Crystal; Functional; Result
P4_2/mbc PdSe(001) with an I4_1/amd ThCl4(001) overlayer; r2SCAN+rVV10 with HSE06 band edges; "VBO (ThCl4 − PdSe) -2.29 eV; CBO (ThCl4 − PdSe) 1.88 eV"
P63/mmc MoSe2(0001) on F-43m CdS(110); r2SCAN+rVV10 with HSE06 band edges; "VBO (MoSe2 − CdS) 1.02 eV; CBO (MoSe2 − CdS) 0.31 eV"